formula & space group & functional & volume of the conventional unit cell (4 atoms) [Å³] \\
\hline
AuAg2Zn & P4/mmm & PET-OMat-S (machine-learned potential) & 68.16 \\